* SmRh4B4 (No. 137): r2SCAN meta-GGA states at the Fermi level 0.50 per eV per atom
* alpha-alumina, oxygen-site carbon adjacent to oxygen-site carbon: HSE06 hybrid DFT (remark: C_O–C_O(+8) may not be converged; C_O–C_O(+6) may not be converged; the host may rearrange around C_O–C_O(+8); a level of C_O–C_O may be missing) transition level above valence band (+8/+6) 0.30 eV, transition level below conduction band (+8/+6) 7.80 eV
* CaTi2O2(PO4)2 (No. 43): r2SCAN meta-GGA largest shear thickness coupling k2 4.3 %, largest clamped film e31f 0.62 C/m², largest harvesting figure 1.8 GPa
* Si1−xGex (x = 0.90625)/Si0.09375Ge0.84375Sn0.0625 heterostructure grown on Si0.75Ge0.25(001): HSE06+SOC electron barrier from the first layer into the second -0.0466 eV, hole barrier from the first layer into the second -0.133 eV, calculated first layer's gap 0.634 eV, calculated second layer's gap 0.454 eV
* ordered LaCuSn0.5Si0.5 (No. 187): r2SCAN meta-GGA electrons per atom (filled shells, La 5d) 2.0, band centre from the Fermi level (filled shells, La 5d) -2.46 eV, electrons per atom (filled shells, La 4f) 0.2, band centre from the Fermi level (filled shells, La 4f) -1.71 eV, electrons per atom (filled shells, Cu 3d) 9.7, band centre from the Fermi level (filled shells, Cu 3d) -3.28 eV
* VWP2 (No. 26): r2SCAN meta-GGA net moment 0.0 μB per atom
* Mg4Ta2Pd3Ir3 (No. 123): r2SCAN+rVV10 volume 15 Å³ per atom
* ordered Hf0.25Zr0.75O2 (No. 121): r2SCAN meta-GGA electron density of states mass 1.0 m_e, effective density of conduction states at 300 K 2.6e+19 per cm³, distance to the next conduction band 0.31 eV, hole mass 1.9 m_e, hole density of states mass 8.7 m_e, effective density of valence states at 300 K 6.5e+20 per cm³
* Ba3InN (C2/m): r2SCAN meta-GGA density 4.95 g/cm³, energy above competing phases -11 meV/atom, cohesive energy 3.26 eV/atom, states at Fermi level 0.42 per eV per atom
* Ag3ZnGa12 (No. 123): r2SCAN meta-GGA states at the Fermi level per eV per atom of its element (Ag 4d) 0.070, states at the Fermi level per eV per atom of its element (Zn 3d) 0.011, states at the Fermi level per eV per atom of its element (Ga 4s) 0.13, states at the Fermi level per eV per atom of its element (Ga 4p) 0.28
* ordered W0.6Mo0.4O3 (001) (No. 11): r2SCAN+rVV10 surface semilocal ionisation energy 8.79 eV, surface semilocal electron affinity 7.08 eV
* GaTa3N6 (No. 141): r2SCAN meta-GGA energy of formation -1.0 eV per atom